Simulation summary

La2AlN3 (C2/c) was studied in DFT-r2SCAN, where its vibrational entropy (50 K) equals 11.4 J/(mol K), its vibrational entropy (100 K) equals 38.4 J/(mol K), its vibrational entropy (200 K) equals 91.2 J/(mol K), its vibrational entropy (298 K) equals 134.4 J/(mol K), its vibrational entropy (600 K) equals 226.2 J/(mol K) and its vibrational entropy (1000 K) equals 299.4 J/(mol K). Within PBEsol+DMFT, NiSn2 (I4/mcm) is found to have an electronic heat capacity coefficient γ of 3.552 mJ/(mol K²). Within PBEsol+DMFT, CoWP$_{2}$ (P6$_{3}$/mmc, #194) is found to have an electronic heat capacity coefficient γ of 5.792 mJ/(mol K²). Hf$_{3}$MoC$_{4}$ (Pm-3m, #221) was studied in PET-OMAD-S (machine-learned potential), where its lowest optical phonon at the zone centre (negative if imaginary) equals 143.6 cm⁻¹, its mean linear thermal expansion coefficient at 300 K equals 7.072 10⁻⁶/K, its mean Grüneisen parameter at 300 K equals 1.933, its heat capacity at constant pressure at 300 K equals 154.00 J/(mol K) and its entropy at 298.15 K equals 163.84 J/(mol K). BaFeN$_{2}$ (C2/c, #15) was studied in DFT-r2SCAN, where its isochoric heat capacity (50 K) equals 22.8 J/(mol K), its isochoric heat capacity (100 K) equals 42.8 J/(mol K), its isochoric heat capacity (200 K) equals 67.2 J/(mol K), its isochoric heat capacity (298 K) equals 80.4 J/(mol K), its isochoric heat capacity (600 K) equals 94.0 J/(mol K) and its isochoric heat capacity (1000 K) equals 97.6 J/(mol K). Within DFT-r2SCAN, Ba$_{3}$Ga$_{2}$ (P6$_{3}$/m, #176) is found to have an energy above hull of 63 meV/atom, a cohesive energy of 2.70 eV/atom, a states at Fermi level of 0.61 per eV per atom, an unenhanced Sommerfeld coefficient of 7.20 mJ/(mol K²) and a density of 4.62 g/cm³. Ti$_{2}$PtPdGa$_{2}$ (P-6m2, #187) (under 12 GPa pressure) was studied in PBEsol+DMFT, where its electronic heat capacity coefficient γ equals 9.738 mJ/(mol K²). Within PBEsol+DMFT, CaRu$_{2}$P$_{2}$ (Fmmm, #69) is found to have an electronic heat capacity coefficient γ of 3.355 mJ/(mol K²).